Calculated properties

At the r2SCAN+rVV10 level, C14H24Cl12MnN8Nb6 (Fm-3m) shows a vibrational contribution to the free energy at 50 K of 169 meV per atom, a vibrational contribution to the free energy at 100 K of 167 meV per atom, a vibrational contribution to the free energy at 200 K of 158 meV per atom, a vibrational contribution to the free energy at 298 K of 144 meV per atom, a vibrational contribution to the free energy at 600 K of 73 meV per atom and a vibrational contribution to the free energy at 1000 K of -64 meV per atom.
At the r2SCAN level, ZrTiO4 (P2/c) shows a vibrational contribution to the free energy at 50 K of 73 meV per atom, a vibrational contribution to the free energy at 100 K of 72 meV per atom, a vibrational contribution to the free energy at 200 K of 66 meV per atom, a vibrational contribution to the free energy at 298 K of 53 meV per atom, a vibrational contribution to the free energy at 600 K of -23 meV per atom and a vibrational contribution to the free energy at 1000 K of -177 meV per atom.
According to r2SCAN, Ruddlesden–Popper Sr3Ti2O7 (I4/mmm) has a vibrational contribution to the free energy at 50 K of 57 meV per atom, a vibrational contribution to the free energy at 100 K of 55 meV per atom, a vibrational contribution to the free energy at 200 K of 44 meV per atom, a vibrational contribution to the free energy at 298 K of 25 meV per atom, a vibrational contribution to the free energy at 600 K of -71 meV per atom and a vibrational contribution to the free energy at 1000 K of -256 meV per atom.
According to r2SCAN, BaNb2O6 (C2/m) has a vibrational contribution to the free energy at 50 K of 65 meV per atom, a vibrational contribution to the free energy at 100 K of 62 meV per atom, a vibrational contribution to the free energy at 200 K of 51 meV per atom, a vibrational contribution to the free energy at 298 K of 32 meV per atom, a vibrational contribution to the free energy at 600 K of -63 meV per atom and a vibrational contribution to the free energy at 1000 K of -244 meV per atom.